DFT results

Task: estimate the r2SCAN result for Fe2VSi (space group Fm-3m).
Answer: volume of the unit cell 178.4 Å³ and number of atoms in the cell 16